Simulation summary

r2SCAN+rVV10 predicts that a randomly mixed alloy of ZnSn(Sb1−xAsx)2 (x = 0.25) (I-42d, No. 122) has a heat of mixing of 13.5 meV atom⁻¹, an enthalpic interaction parameter of 0.144 eV per shared site, a volumetric mass density of 5.70 g/cm3 and an excess volume relative to Vegard's law of 0.0 %.
r2SCAN+rVV10 predicts that a randomly mixed alloy of HfxCr1−xSe2 (x = 0.857) (P-3m1, No. 164) has a heat of mixing of 13.3 meV atom⁻¹, an enthalpic interaction parameter of 0.326 eV per shared site, a total spin moment per atom of 0.13 μB/atom, a volumetric mass density of 7.21 g/cm3 and an excess volume relative to Vegard's law of -0.1 %.
r2SCAN gives a randomly mixed alloy of (AlxCo1−x)2O3 (x = 0.9375) (R-3c, No. 167) a heat of mixing of 5.6 meV atom⁻¹, an enthalpic interaction parameter of 0.239 eV per shared site, a volumetric mass density of 4.14 g/cm3 and an excess volume relative to Vegard's law of 0.1 %.
r2SCAN gives a randomly mixed alloy of Ta0.75V2.25B2 (P4/mbm, No. 127) a heat of mixing of 50.1 meV atom⁻¹, an enthalpic interaction parameter of 0.445 eV per shared site, a volumetric mass density of 8.57 g/cm3 and an excess volume relative to Vegard's law of 1.1 %.
r2SCAN gives a randomly mixed alloy of ScVxAs1−xO4 (x = 0.5) (I41/amd, No. 141) a heat of mixing of -0.3 meV atom⁻¹, an enthalpic interaction parameter of -0.008 eV per shared site, a volumetric mass density of 4.09 g/cm3 and an excess volume relative to Vegard's law of 0.0 %.
r2SCAN predicts that a randomly mixed alloy of ScxTa1−xCoGe (x = 0.75) (Pnma, No. 62) has a heat of mixing of 14.0 meV atom⁻¹, an enthalpic interaction parameter of 0.225 eV per shared site, a volumetric mass density of 7.77 g/cm3 and an excess volume relative to Vegard's law of 0.0 %.
r2SCAN predicts that a randomly mixed alloy of Cu2ZnGeS2Se2 (I-42m, No. 121) has a heat of mixing of 7.7 meV atom⁻¹, an enthalpic interaction parameter of 0.062 eV per shared site, a volumetric mass density of 5.03 g/cm3 and an excess volume relative to Vegard's law of -0.1 %.
r2SCAN gives a randomly mixed alloy of La(RhxCo1−x)2Ge2 (x = 0.25) (I4/mmm, No. 139) a heat of mixing of 1.6 meV atom⁻¹, an enthalpic interaction parameter of 0.021 eV per shared site, a volumetric mass density of 7.94 g/cm3 and an excess volume relative to Vegard's law of 0.4 %.